formula  space group  system  method  remark  result
wurtzite MgS  P63mc  -  r2SCAN meta-GGA  signs depend on the cell's orientation  piezoelectric strain coefficient d15 -9.5 pC/N; piezoelectric strain coefficient d31 -5.7 pC/N; piezoelectric strain coefficient d33 12.6 pC/N
amorphous GaGeS (atomic ratio Ga:Ge:S = 14:23:63)  -  -  r2SCAN+D3  a learned potential made the glass  formation energy per atom (ΔE_f) -0.410 eV atom⁻¹
rhombohedral MgGa₂Se₄  R3̄m  -  r2SCAN+rVV10  -  4s-projected electron count per Ga site in the occupied bands 1.0; VBM-referenced center of mass of the occupied Ga 4s partial DOS -7.56 eV; 4p-projected electron count per Ga site in the occupied bands 1.7; 4p-projected electron count per Se site in the occupied bands 4.7; VBM-referenced center of mass of the occupied Se 4p partial DOS -2.69 eV
SrPd2GaAs  P4/nmm  -  r2SCAN meta-GGA  -  optical reflectivity R at 450 nm 37 %; optical reflectivity R at 550 nm 55 %; optical reflectivity R at 633 nm 67 %; optical reflectivity R at 650 nm 68 %
tetragonal Au₂InGa₃  P4̄m2  -  r2SCAN meta-GGA  -  imaginary part of the dielectric constant due to interband transitions at 0.5 eV 69; imaginary part of the dielectric constant due to interband transitions at 0.75 eV 43; imaginary part of the dielectric constant due to interband transitions at 1 eV 32; imaginary part of the dielectric constant due to interband transitions at 1.25 eV 23; imaginary part of the dielectric constant due to interband transitions at 1.5 eV 19; imaginary part of the dielectric constant due to interband transitions at 2 eV 29
Pd4Cu5Au  P4/mmm  -  r2SCAN meta-GGA  -  imaginary part of the dielectric constant due to interband transitions at 0.5 eV 28; imaginary part of the dielectric constant due to interband transitions at 0.75 eV 36; imaginary part of the dielectric constant due to interband transitions at 1 eV 29; imaginary part of the dielectric constant due to interband transitions at 1.25 eV 31; imaginary part of the dielectric constant due to interband transitions at 1.5 eV 27; imaginary part of the dielectric constant due to interband transitions at 2 eV 17
rhombohedral VWMnCo₉  R3m  -  r2SCAN meta-GGA  -  Bader volume averaged over V sites 9.4 Å3; Bader volume averaged over W sites 13.7 Å3; Bader volume averaged over Mn sites 10.2 Å3; Bader volume averaged over Co sites 11.5 Å3
rhombohedral Na₄Pu₃HfS₈  R3̄m  -  r2SCAN meta-GGA  -  Pu spin moment magnitude (with SOC) 4.67 μB; total spin moment (SOC included) 15.53 μB per formula unit
trigonal NaLi₂YBi₂  P3̄m1  -  r2SCAN meta-GGA  -  magnitude of the Bi quadrupole coupling constant 33.6 MHz; highest nuclear quadrupole resonance frequency of bismuth 5.61 MHz
tetragonal Pd₇AsP₂  I4/mmm  -  r2SCAN meta-GGA  -  optical reflectivity R at 450 nm 48 %; optical reflectivity R at 550 nm 54 %; optical reflectivity R at 633 nm 56 %; optical reflectivity R at 650 nm 56 %
monoclinic Ag₂Ga₂Te₃Se  C2  -  r2SCAN + spin-orbit coupling  The undoped crystal's own electrons and holes change the coefficient by 10 μV/K or more up to 10¹⁸ per cm³ at 900 K, and the second set's often at heavier doping and lower temperature too. Those values hang on the gap, and on giving electrons and holes the same relaxation time. r2SCAN usually makes a gap too narrow. HSE06 gives these bands a gap of 1.11 eV  Seebeck coefficient at zero doping and T = 600 K -384 uV/K; Seebeck coefficient at zero doping and T = 900 K -264 uV/K
anatase TiO₂  I4₁/amd  Al substituting for Ti adjacent to F substituting for O  HSE06 hybrid DFT  -  spin magnetic moment in the +1 charge state 1 μB; spin magnetic moment in the 0 charge state 0 μB